At the r²SCAN level, HfNbGeC in No. 164 shows an electric field gradient V$_{zz}$ at Hf of 4.61 ×10²¹ V/m², an EFG asymmetry parameter η at the Hf site of 0.00, a Hf quadrupolar coupling magnitude of 376 MHz, a maximum hafnium nuclear quadrupole resonance (NQR) frequency of 80.5 MHz, an electric field gradient V$_{zz}$ at Nb of -1.42 ×10²¹ V/m² and an EFG asymmetry parameter η at the Nb site of 0.00.

At the r²SCAN level, FeGeN$_{2}$ in No. 194 shows a lowest optical phonon frequency at Γ (imaginary shown as negative) of 74.01 1/cm.